Calculated properties

Compound	Symmetry	Functional	Remark	Bulk over shear modulus	Longitudinal sound speed [km/s]	Transverse sound speed [km/s]	Mean sound speed [km/s]	Debye temperature [K]	Minimum lattice thermal conductivity [W/(m K)]
Mg5TiIr6	Immm, No. 71	r2SCAN	metallic, and in good metals electrons carry most of the heat	1.92	4.82	2.68	2.98	362	0.94
CaSc2MoO6	P1, No. 1	r²SCAN+U	-	2.36	7.72	4.02	4.50	580	1.6
NbOF3 (niobium oxide trifluoride)	P2_12_12_1, No. 19	r2SCAN	-	1.22	4.19	2.62	2.88	362	0.93
Mg2Ni3Sn	P63/mmc	r2SCAN	metallic, and in good metals electrons carry most of the heat	2.22	5.43	2.88	3.22	390	1.0
Cs3Fe2F9	P63/mmc	r²SCAN+U	-	2.04	3.04	1.65	1.85	208	0.51
La3Pd4Ag2	C2/m, No. 12	r2SCAN	metallic, and in good metals electrons carry most of the heat	4.97	3.39	1.35	1.53	160	0.42
ordered Mg0.5Zn2.5Ag2	P4/mmm, No. 123	r2SCAN	metallic, and in good metals electrons carry most of the heat	3.48	3.93	1.79	2.02	239	0.66
MnPd2	Pnma, No. 62	r2SCAN	metallic, and in good metals electrons carry most of the heat	2.54	4.86	2.47	2.77	335	0.90
ZrPd7	I4/mmm	r2SCAN	metallic, and in good metals electrons carry most of the heat	2.67	4.91	2.45	2.75	329	0.88
Ni8GeSi7	P-1	r2SCAN	metallic, and in good metals electrons carry most of the heat	2.03	6.78	3.70	4.12	535	1.5
In2BP3O12	P6_3/m, No. 176	r2SCAN	-	1.75	5.54	3.15	3.51	448	1.2
MgTi2S4	C2/m, No. 12	r2SCAN	-	1.62	6.45	3.75	4.16	470	1.1
CaAg2Al2	P4/nmm	r2SCAN	metallic, and in good metals electrons carry most of the heat	3.26	4.43	2.07	2.33	253	0.63
CuInTi4Se8	R3m, No. 160	r2SCAN	-	2.57	4.60	2.33	2.61	276	0.65
NiIr2	P-3m1, No. 164	r2SCAN	metallic, and in good metals electrons carry most of the heat	1.73	5.45	3.11	3.46	436	1.2
HSO3F (fluorosulphonic acid)	P2_12_12_1, No. 19	r²SCAN+rVV10	-	1.40	3.43	2.08	2.29	300	0.81
Ag3ZnAl4	Pmn21	r2SCAN	metallic, and in good metals electrons carry most of the heat	3.10	4.64	2.20	2.48	292	0.79
RbSb2(PO4)(SO4)2	P-1, No. 2	r2SCAN	-	1.73	3.62	2.07	2.30	279	0.72
C12H15ClN2O2S	P-1, No. 2	r²SCAN+rVV10	-	2.74	3.68	1.82	2.04	288	0.91
Ba3Si6O12N2	P-3, No. 147	r2SCAN	-	1.64	5.81	3.37	3.74	464	1.2
CaRh2Sn2	P4/nmm	r2SCAN	metallic, and in good metals electrons carry most of the heat	4.25	4.30	1.82	2.06	221	0.57
LaCuZn2Al	Imm2, No. 44	r2SCAN	metallic, and in good metals electrons carry most of the heat	2.52	4.46	2.27	2.54	284	0.70
ScMgPd2Ga2	P-3m1, No. 164	r2SCAN	metallic, and in good metals electrons carry most of the heat	2.63	4.77	2.40	2.69	313	0.81
Ba2Au4InSi3	P-4m2	r2SCAN	metallic, and in good metals electrons carry most of the heat	2.51	3.63	1.85	2.07	219	0.51